K2Pu2O7 (C2/c); DFT (r2SCAN); electron mass (along c) 1.6 m_e; electron mass (normal to the bc plane) 17 m_e; electron mass (along b) 29 m_e